formula	space group	system	functional	remark	E_f [eV/atom]
Co5PtNi2	I4/mmm	-	DFT (PBEsol)	-	-0.01
NaHgIn	P-6m2	-	r2SCAN meta-GGA	-	-0.26
C16H12N3O4Re	P-1	-	r²SCAN+rVV10	-	-0.24
LaSb2O4I	P4/mmm	-	DFT-LDA	-	-2.26
MnNiZn6	I4/mmm	-	r2SCAN meta-GGA	-	-0.12
ScMnCuPt	F-43m	-	r2SCAN meta-GGA	-	-0.64
CsBiS2	R3m	-	PET-OMat-S (machine-learned potential)	-	-0.75
Rb3RhCl7	P4/mbm	-	r²SCAN+rVV10	-	-1.63
Ni9Ga2Ge	P4/mmm	-	r2SCAN meta-GGA	-	-0.27
CeNiGa2	Cmmm	-	r2SCAN meta-GGA	-	-0.65
NbW2CN2	Cm	-	optB86b-vdW	doubtful: it includes the strain energy of another functional's geometry	-0.69
Sr3MgAg3	C2/m	-	r2SCAN meta-GGA	-	-0.25
Cd2HgZnS4	Cm	-	WC	-	-0.67
OsO3	P21/c	-	r²SCAN+rVV10	-	-0.99
zircon-type YAsO4	I41/amd	-	r2SCAN meta-GGA	-	-2.62
Cs4Ag2PBi	Amm2	-	HSE06 hybrid DFT	-	-0.36
AgZn2GaSe4	I-42m	-	r2SCAN meta-GGA	-	-0.69
LaMgCu2Zn	I-4m2	-	r2SCAN meta-GGA	-	-0.19
TiOCl2	P63/mmc	-	HSE06+D3	-	-2.00
Sc2PdGa3	P3m1	-	r²SCAN+SOC	-	-0.77
WRh3	P63/mmc	-	r2SCAN meta-GGA	-	-0.28
BiScCl6	R-3	-	r2SCAN meta-GGA	-	-1.75
Bi2FePdO6	P1	-	r²SCAN+U+rVV10	-	-1.26
ErSI	Pmmn	-	r²SCAN+rVV10	-	-2.07
Ba2ZnGe	P21/m	-	r2SCAN meta-GGA	-	-0.47
AuAgSe4	P2/c	-	DFT-LDA	doubtful: it includes the strain energy of another functional's geometry	-0.03
LaYAs2Te2	P21/m	2/2 superlattice	MS-PBEl	-	-1.27
LaNbO4	P21/c	-	r²SCANh	-	-3.42
BaS2	Immm	-	DFT (PBEsol)	-	-1.44
Fe3Ni3B2	P21	-	r2SCAN meta-GGA	-	-0.17
Tl4PdI6	P4/mnc	-	r²SCAN+rVV10	-	-0.55
ZrAuSn	Pnma	-	MS-B86bl	doubtful: it includes the strain energy of another functional's geometry	-0.59